First-principles data

SnTiBa2O6 in Fm-3m, No. 225 by DFT-HSE06 → lowest optical phonon at the zone centre (negative if imaginary) 124.5 cm⁻¹